First-principles data

LDA run on Ti2Ni3Cu (P-3m1, no. 164) finished: cell volume = 70.99 Å³, number of formula units Z = 1
r2SCAN+rVV10 run on Y4FeRuNi2 (I4/mmm, no. 139) finished: cell volume (Z = 2) = 301.4 Å³, volume per atom = 18.84 Å³
r2SCANh run on monoclinic Y2WO6 finished: cell volume (Z = 4) = 445.0 Å³
r2SCAN run on cubic Laves phase ScIr2 finished: cell volume (24 atoms) = 398.4 Å³
PBEsol run on YSc2Ga2N5 (R3m) finished: cell volume (hexagonal axes) = 333.0 Å³, number of formula units Z = 3
r2SCAN+rVV10 run on C15H12CrN2O2S2 (P-1, no. 2) finished: cell volume (68 atoms) = 723.5 Å³
rVV10 run on NaAlP2Se6 (C2, no. 5) finished: cell volume = 500.8 Å³, number of atoms in the cell = 20
r2SCAN+rVV10 run on NiTeBr (R3m, no. 160) finished: cell volume (hexagonal axes, 9 atoms) = 205.0 Å³
PBEsol run on Al8As7P (Pmm2) finished: cell volume = 361.6 Å³, number of atoms in the cell = 16, volume per atom = 22.60 Å³
PBE run on Hf2CoCuSn2 (P3m1, no. 156) finished: cell volume = 113.1 Å³, number of atoms in the cell = 6, volume per atom = 18.86 Å³
PBEsol run on V8Ir (I4/mmm) finished: cell volume = 233.5 Å³, number of atoms in the cell = 18
PBEsol run on TaNbO5 (P2/m, no. 10) finished: cell volume = 171.8 Å³, number of atoms in the cell = 14
PET-MAD-S 1.6 (machine-learned potential) run on Sc2AuAl (P4/mmm, no. 123) finished: cell volume = 77.47 Å³, number of formula units Z = 1
HISS+SOC run on Ir3Ga2B (Pmm2, no. 25) finished: cell volume = 77.64 Å³, number of formula units Z = 1
PBE run on cubic ZrC finished: cell volume (8 atoms) = 104.4 Å³
r2SCAN run on Zr2ON2 (Fddd, no. 70) finished: cell volume = 1123 Å³, number of formula units Z = 16, volume per atom = 14.04 Å³
HSEsol run on Ru2PtNiAl4 (P4mm, no. 99) finished: cell volume = 102.9 Å³, number of formula units Z = 1
HSE06 run on Ga3Al2AsN2P2 (Cm) finished: cell volume (20 atoms) = 328.6 Å³
Stillinger-Weber (force field) run on Cd5STe4 (I-4m2) finished: cell volume = 640.2 Å³, number of formula units Z = 2, volume per atom = 32.01 Å³
r2SCAN-L run on NbRu (Cmmm) finished: cell volume = 127.5 Å³, number of atoms in the cell = 8
PBEsol run on Y2SnS (R-3m, no. 166) finished: cell volume (hexagonal axes, 12 atoms) = 287.2 Å³
r2SCAN run on Ti2O3Cl2 (I213) finished: cell volume (Z = 4) = 855.7 Å³
r2SCAN+U run on MgFe3Cr8O16 (P-4m2, no. 115) finished: cell volume = 294.6 Å³, number of formula units Z = 1
vdW-DF3-opt2 run on Re9CN2 (P-62m, no. 189) finished: cell volume (Z = 1) = 147.5 Å³